Calculated properties

Mn-Fe-Ir compound Mn3FeIr4 (Pmmm, orthorhombic) | r2SCAN | electronic DOS at the Fermi energy: 0.66 per eV per atom
Ba3Sc2Cr2As2O5 (I4/mmm, tetragonal) | r2SCAN | electronic DOS at the Fermi energy: 0.32 per eV per atom
La5AuSe4 (Immm) | r²SCAN+rVV10 | electronic DOS at the Fermi energy: 0.66 per eV per atom
yttrium indium silicide (Y2In3Si) (Pmm2, orthorhombic) | r2SCAN | electronic DOS at the Fermi energy: 0.39 per eV per atom
Ba2SrBiO6 (P21/c) | r2SCAN | electronic DOS at the Fermi energy: 0.43 per eV per atom
La6Sb2TeS3 (C2/m, monoclinic) | r²SCAN+rVV10 | electronic DOS at the Fermi energy: 0.42 per eV per atom
yttrium cobalt telluride (Y6CoTe2) (Amm2, orthorhombic) | r²SCAN+rVV10 | electronic DOS at the Fermi energy: 0.78 per eV per atom
Re-Ir compound ReIr2 (Cmcm, orthorhombic) | r2SCAN | electronic DOS at the Fermi energy: 0.51 per eV per atom
Y-Nb-Pd compound YNb2Pd9 (I4/mmm, tetragonal) | r2SCAN | electronic DOS at the Fermi energy: 0.31 per eV per atom
lanthanum iridium silicide (LaIr2Si4) (Pnma, orthorhombic) | r2SCAN | electronic DOS at the Fermi energy: 0.20 per eV per atom
EuCu(SeO3)2 (C2/c) | r²SCAN+U | electronic DOS at the Fermi energy: 0.67 per eV per atom
Cr-Ni-Ir compound CrNiIr2 (I4/mmm, tetragonal) | r2SCAN | electronic DOS at the Fermi energy: 0.89 per eV per atom
Ca2MgGeN (P4/mmm) | r2SCAN | electronic DOS at the Fermi energy: 0.36 per eV per atom
Zr-Rh-Cu compound ZrRhCu2 (I4/mmm, tetragonal) | r2SCAN | electronic DOS at the Fermi energy: 0.33 per eV per atom
strontium manganese platinum germanide (Sr2MnPt4Ge3) (P-4m2, tetragonal) | r2SCAN | electronic DOS at the Fermi energy: 0.42 per eV per atom
SrNiZnGa (R3m) | r2SCAN | electronic DOS at the Fermi energy: 0.46 per eV per atom